Simulation summary

O7Sr2V2 (C2/m), F substitutional on O, Wyckoff site 4i, x = 0.37, y = 0, z = 0.71
functional: r2SCAN with HSE06 band edges
remark: further charges may be stable
number of unpaired electrons in the +1 charge state: 0.00
number of unpaired electrons in the 0 charge state: 1

Cs2SO4 (Pnma), Cl on O's site, site 4c at 0.44 0.25 0.59
functional: r2SCAN with HSE06 band edges
number of unpaired electrons in the +1 charge state: 0.00
number of unpaired electrons in the 0 charge state: 1
number of unpaired electrons in the -1 charge state: 0.00